First-principles data

dolomite-type MgSn(BO3)2 by r2SCAN meta-GGA -> conventional cell volume (hexagonal axes) 287.4 Å³, number of atoms in the cell 30